r2SCAN meta-GGA predicts that orthorhombic BaAlSi (No. 62) has an electronic density of states at the Fermi level N(EF) of 0.26 per eV per atom.
r2SCAN with HSE06 band edges gives Al_i in monoclinic La4Al2O9 (No. 14) (in the growth environment that most promotes this defect) (remark: further charges may be stable) an energy of defect formation with the Fermi level at the gap centre of -1.16 eV.